First-principles data

When SnPO4 (P21/c) is calculated with r²SCAN, the calculated hydrostatic deformation potential of the lowest direct gap (dE/d ln V) is -1.47 eV and the bulk modulus is 46.0 GPa. We ran r²SCAN on wurtzite GaP (P63mc) and found that its calculated hydrostatic deformation potential of the lowest direct gap (dE/d ln V) is -3.04 eV and its bulk modulus is 87.4 GPa. When GaP (F-43m) is measured, the bulk modulus is 89.3 GPa. We ran r²SCAN+rVV10 on SmKGeSe4 (P21) (remark: 4f levels left out) and found that its calculated hydrostatic deformation potential of the lowest direct gap (dE/d ln V) is 0.66 eV and its bulk modulus is 24.7 GPa.